Simulation summary

1. Y8RhAu2 [C2/m]: r2SCAN magnetisation μ_0M 0.042 T, spin polarization ratio at the Fermi level 13 %
2. InV4Te8 [F-43m]: r2SCAN+rVV10 magnetisation μ_0M 0.23 T, spin polarization ratio at the Fermi level 86 %
3. monoclinic Br4 Li1 Mn1 [P2/m]: r2SCAN+U+rVV10 magnetisation μ_0M 0.31 T, spin polarization ratio at the Fermi level 100 %
4. TiVFe4 [F-43m]: r2SCAN magnetisation μ_0M 0.84 T, spin polarization ratio at the Fermi level -38 %
5. Cs2NaUBr6 [Fm-3m]: r2SCAN+U magnetisation μ_0M 0.091 T
6. YbPa3O8 [Pm-3m]: r2SCAN magnetisation μ_0M 0.074 T, spin polarization ratio at the Fermi level 92 %
7. monoclinic C8H12CuN6O6S2 [P2_1/c]: r2SCAN+rVV10 magnetisation μ_0M 0.032 T
8. monoclinic Br6 Fr1 Re1 [C2/c]: r2SCAN+rVV10 magnetisation μ_0M 0.092 T, spin polarization ratio at the Fermi level 100 %
9. monoclinic Co2 Ir5 Ni2 [C2/m]: r2SCAN magnetisation μ_0M 0.70 T, spin polarization ratio at the Fermi level -15 %
10. La4IrSi3 [Pmm2]: r2SCAN magnetisation μ_0M 0.064 T, spin polarization ratio at the Fermi level 7 %
11. trigonal Br6 Ca1 Na1 Pu1 [P-31c]: r2SCAN+rVV10 magnetisation μ_0M 0.20 T
12. triclinic O12 Pu3 Te1 Tl2 [P-1]: r2SCAN+U magnetisation μ_0M 0.27 T